## PbTi4SiN2 (space group P-6m2)
PBEsol+DMFT results
electronic heat capacity coefficient γ: 17.280 mJ/(mol K²)

## La2MgNi9 (space group R3m)
DFT-r2SCAN results
energy above hull: 4 meV/atom
cohesive energy: 4.52 eV/atom
states at Fermi level: 0.72 per eV per atom
unenhanced Sommerfeld coefficient: 20.3 mJ/(mol K²)
density: 8.04 g/cm³

## Ni4Sn3Sb9 (space group Cm)
DFT-r2SCAN results
energy above hull: 18 meV/atom
cohesive energy: 3.33 eV/atom
states at Fermi level: 0.31 per eV per atom
unenhanced Sommerfeld coefficient: 11.5 mJ/(mol K²)
density: 7.32 g/cm³
formation energy with spin-orbit coupling: -0.125 eV/atom

## InPdAgO4 (space group Imma)
DFT-r2SCAN results
vibrational entropy (50 K): 16.8 J/(mol K)
vibrational entropy (100 K): 46.9 J/(mol K)
vibrational entropy (200 K): 105.0 J/(mol K)
vibrational entropy (298 K): 154.7 J/(mol K)
vibrational entropy (600 K): 261.8 J/(mol K)
vibrational entropy (1000 K): 347.2 J/(mol K)

## Zr4YN6 (space group Cmcm)
r2SCAN, quasi-harmonic to first order, at constant pressure, with the electrons' part, if any results
heat capacity at constant pressure at 300 K by r2SCAN: 216 J/(mol K)

## GaCoZr (space group P-62m)
r2SCAN, harmonic, at constant volume results
harmonic heat capacity at 298 K by r2SCAN: 70.2 J/(mol K)

## gadolinium oxyselenide (Gd2O2Se) (space group P-3m1)
DFT-r2SCAN results
vibrational entropy (50 K): 11.5 J/(mol K)
vibrational entropy (100 K): 42.0 J/(mol K)
vibrational entropy (200 K): 96.5 J/(mol K)
vibrational entropy (298 K): 138.0 J/(mol K)
vibrational entropy (600 K): 219.0 J/(mol K)
vibrational entropy (1000 K): 281.0 J/(mol K)

## B1 indium monoarsenide (InAs)
DFT-r2SCAN results
energy above hull: 241 meV/atom
cohesive energy: 2.78 eV/atom
states at Fermi level: 0.58 per eV per atom
unenhanced Sommerfeld coefficient: 2.74 mJ/(mol K²)
density: 6.86 g/cm³
experimental value: InAs (F-43m): cohesive energy = 145 kcal/mol, density = 5.66 g/cm³ (300 K)

## Ni3MnS4 (space group P-43m)
PBEsol+DMFT results
electronic heat capacity coefficient γ: 9.576 mJ/(mol K²)

## Au4CuMg3 (space group P4/mmm)
DFT-r2SCAN results
energy above hull: 13 meV/atom
cohesive energy: 3.31 eV/atom
states at Fermi level: 0.27 per eV per atom
unenhanced Sommerfeld coefficient: 5.04 mJ/(mol K²)
density: 11.5 g/cm³
formation energy with spin-orbit coupling: -0.481 eV/atom

## V2PdLi (space group P4/mmm)
PBEsol+DMFT results
electronic heat capacity coefficient γ: 15.184 mJ/(mol K²)

## Cu13Al3 (space group Amm2)
DFT-r2SCAN results
energy above hull: 29 meV/atom
cohesive energy: 3.96 eV/atom
states at Fermi level: 0.30 per eV per atom
unenhanced Sommerfeld coefficient: 11.4 mJ/(mol K²)
density: 7.87 g/cm³

## Rh3V (space group R-3m)
PBEsol+DMFT results
electronic heat capacity coefficient γ: 6.436 mJ/(mol K²)

## ZrAsO4F (space group C2/m)
DFT-r2SCAN results
isochoric heat capacity (50 K): 18.2 J/(mol K)
isochoric heat capacity (100 K): 54.6 J/(mol K)
isochoric heat capacity (200 K): 103.6 J/(mol K)
isochoric heat capacity (298 K): 128.1 J/(mol K)
isochoric heat capacity (600 K): 158.2 J/(mol K)
isochoric heat capacity (1000 K): 168.0 J/(mol K)

## Sn4Na3Cl12 (space group Im-3)
r2SCAN+rVV10 results
energy above hull: 105 meV/atom
cohesive energy: 3.16 eV/atom
states at Fermi level: 0.16 per eV per atom
unenhanced Sommerfeld coefficient: 7.4 mJ/(mol K²)
density: 2.89 g/cm³
formation energy with spin-orbit coupling: -1.411 eV/atom

## CrBO4(100) slab (space group I-4), 4.6 Å film
PBEsol+DMFT results
electronic heat capacity coefficient γ: 52.128 mJ/(mol K²)